First-principles data

Crystal & Space group & Theory & Result \\
\hline
marcasite-type RuP$_{2}$ & Pnnm, #58 & PBEsol & volume of the conventional unit cell 85.74 Å³; number of atoms in the cell 6 \\
hcp Ag & P63/mmc & PBE & cell volume (2 atoms) 35.79 Å³ \\
tetragonal Ti$_{2}$NbGa$_{2}$ & P4/mbm, #127 & r²SCAN & cell volume (10 atoms) 163.5 Å³; volume per atom 16.35 Å³ \\
tetragonal La$_{5}$PdZn$_{4}$ & P4/mmm, #123 & r²SCAN & unit cell volume (Z = 1) 261.0 Å³ \\
orthorhombic Li$_{4}$CuNCl$_{2}$ & Immm, #71 & HSE12s & unit cell volume 247.9 Å³; number of atoms in the cell 16; volume per atom 15.50 Å³ \\
Ti2SnO5 & C2/m & r2SCAN+rVV10 & unit-cell volume (Z = 4) 404.5 Å³ \\
orthorhombic CaAuO$_{2}$ & Cmmm, #65 & PBEsol & conventional cell volume (16 atoms) 217.9 Å³; volume per atom 13.62 Å³ \\
cubic C$_{6}$N$_{4}$ & Pm$\bar{3}$m, #221 & PET-OMat-S+D3(BJ) (machine-learned potential) & unit-cell volume 130.7 Å³; number of formula units Z 2 \\